Calculated properties

| crystal | space group | functional | remark | result |
|---|---|---|---|---|
| Cr12Co3Ru | Fm-3 | r2SCAN meta-GGA | another spin order may be lower | total spin moment 8.17 μB per formula unit |
| ScZr2Sn2 | P4/mbm | r2SCAN meta-GGA | - | total spin moment 0.00 μB per formula unit |
| In31AsSe32S16 | Cm | HSEsol | - | magnetic moment 0.00 μB per formula unit |
| CuOsO3 | R-3c | HSE06 hybrid DFT | - | total magnetic moment 0.00 μB/formula unit |
| MgBeTi2V2O8 | P21 | r2SCAN+U | - | total magnetization per formula unit 0.00 μB |
| CsBi2O3I | R3m | r2SCANh | - | total magnetic moment per formula unit 0.00 μB |
| Y2NbMnSi2 | P-4m2 | r2SCAN meta-GGA | - | magnetic moment 3.36 μB/formula unit |
| La2FeRhO6 | R-3 | SCAN | other calculations of this phase find no net moment | magnetic moment 5.04 μB/formula unit |
| TaCo2Ni | R-3m | WC | - | magnetic moment 0.00 μB/formula unit |
| Nb2Mo3Ge3 | I4/m | r2SCAN meta-GGA | - | net magnetic moment 0.00 μB/formula unit |
| DyMn2O6 | P-31m | HSE06 hybrid DFT | - | total magnetic moment 0.00 μB/formula unit |
| ZrTi3Cu2Au6 | I4mm | r2SCAN meta-GGA | another spin order may be lower | magnetic moment per formula unit 2.04 μB |